DFT results

Compound; Space group; System; Functional; Result
Ba2Mg6Ag3; P-62m; -; r²SCAN; "convex hull distance ΔE_hull 87 meV/atom; cohesion energy 2.19 eV/atom; Fermi-level density of states 0.62 per eV per atom; bare Sommerfeld coefficient 15.9 mJ/(mol K²); theoretical density 4.03 g/cm3"
Hf2(CN2)N2; P-3m1; -; r2SCAN, harmonic, at constant volume; harmonic heat capacity at 298 K by r2SCAN 119.0 J/(mol K)
Cu3Al with 7 of 18 Cu atoms replaced by Au and 3 of 6 Al atoms by Zn; -; -; r²SCAN; "relative volume change upon formation from the pure elements -2.29 %; formation enthalpy -0.186 eV/atom; energy relative to the lowest-energy decomposition products -0.010 eV/atom"
CsY(SeO3)Cl2; P21/c; -; r2SCAN+rVV10; "vibrational entropy at 50 K 45.6 J/(mol K); vibrational entropy at 100 K 105.6 J/(mol K); vibrational entropy at 200 K 196.0 J/(mol K); vibrational entropy at 298 K 259.2 J/(mol K); vibrational entropy at 600 K 385.6 J/(mol K); vibrational entropy at 1000 K 484.0 J/(mol K)"
Ta3W2Mo3; Immm; -; r²SCAN; "convex hull distance ΔE_hull 0.0 meV/atom; cohesion energy 7.27 eV/atom; Fermi-level density of states 0.44 per eV per atom; bare Sommerfeld coefficient 8.24 mJ/(mol K²); theoretical density 15.13 g/cm3; formation energy per atom including spin-orbit coupling -0.183 eV/atom"
SrAuP; P-6m2; -; PET-OMAD-S (machine-learned potential); "softest optical mode frequency at q = 0 (negative if unstable) 101.8 1/cm; orientation-averaged linear thermal expansion coefficient α_L(300 K) 15.43 ×10⁻⁶ K⁻¹; α_⊥c(300 K) 11.05 ×10⁻⁶ K⁻¹; linear thermal expansivity along c at room temperature 24.18 ×10⁻⁶ K⁻¹; heat-capacity-weighted average of the mode Grüneisen parameters at room temperature 1.702; C_p(300 K) 72.96 J/(mol K)"
Ni2Pd3; P4/nmm; double counting: fixed, bands: r2scan, kelvin: 600; r2SCAN+DMFT at 600 K with a fixed double counting; "magnetic-ion PDOS normalized to the total DOS at the poorer DMFT gap edge (0 when the gap is absent or determined by a wide band) 0.00 %; electronic heat capacity coefficient by DMFT 40 mJ/(mol K²)"
BaInAlTe4; P4/nbm; -; r2SCAN+rVV10; "vibrational entropy at 50 K 63.7 J/(mol K); vibrational entropy at 100 K 141.4 J/(mol K); vibrational entropy at 200 K 244.3 J/(mol K); vibrational entropy at 298 K 310.1 J/(mol K); vibrational entropy at 600 K 429.8 J/(mol K); vibrational entropy at 1000 K 518.0 J/(mol K)"
ScNiGa5; P4/mmm; -; PBEsol+DMFT; electronic specific heat coefficient C_el/T 6.027 mJ/(mol K²)
Y2MgAu3Ga4; P-4m2; -; r²SCAN; "convex hull distance ΔE_hull 50 meV/atom; cohesion energy 3.81 eV/atom; Fermi-level density of states 0.43 per eV per atom; bare Sommerfeld coefficient 10.1 mJ/(mol K²); theoretical density 9.06 g/cm3; formation energy per atom including spin-orbit coupling -0.679 eV/atom"
Sr11In7; Fm-3m; -; r²SCAN; "heat capacity C_p at room temperature 459 J/(mol K); mass-specific heat capacity at room temperature 0.260 kJ/(kg K); electronic specific heat C_el 7 J/(mol K)"
W3Al4Ge2; C2; -; r²SCAN; "convex hull distance ΔE_hull 39 meV/atom; cohesion energy 5.20 eV/atom; Fermi-level density of states 0.28 per eV per atom; bare Sommerfeld coefficient 5.85 mJ/(mol K²); theoretical density 9.90 g/cm3; formation energy per atom including spin-orbit coupling -0.072 eV/atom"